Calculated properties

According to r2SCAN+rVV10, RuSi2O7 [P21/c] has a theoretical density of 3.23 g/cc, an energy above the convex hull of competing phases of 61 meV/atom and a cohesive energy Ec of 5.78 eV atom⁻¹. At the DFT (r2SCAN) level, BaPt2GaSn [P4/nmm] shows an ε′(633 nm) of -7.5 and an imaginary relative permittivity (2nk) at 633 nm of 15. At the DFT (r2SCAN) level, Sm2EuBeO5 [P21/c] shows a bulk modulus divided by modulus of rigidity of 1.91, a vl of 5.66 km/s, a shear-wave speed cs of 3.15 km/s, a Debye velocity of 3.50 km/s, a Debye temperature θD of 452 K and a κL,min of 1.3 W m-1 K-1. According to r2SCAN+rVV10, a self-trapped hole (STH) in mercury(II) telluride (HgTe) [P3221] (remark: no self-trapped carrier was found) has an EST of 0.00 eV. At the revM11 level, Y3ScO6 [R3] (-0.8% uniaxial deformation along [0001]) shows a calculated bandgap of 11.55 eV. Experimentally, GaAs (F-43m) has a defect level below the conduction band of 6 meV (for Si, donor) and a defect level below the conduction band of 0.00581 eV (for Si, donor, Ga site). According to r2SCAN with HSE06 band edges, a Si_Ga center in wurtzite gallium monoarsenide has a trap level Et − Ev (+/0) of 1.34 eV and a trap depth Ec − Et (+/0) of 0.01 eV. According to r2SCAN+rVV10, ThPoS [Pnma] has a calculated min. direct gap of 0.41 eV and a calculated band gap in the presence of spin-orbit coupling of 0.00 eV. According to DFT (r2SCAN), CaIr2Si [I41/amd] has a net spin magnetic moment including spin–orbit interaction of 0.10 μB per formula unit.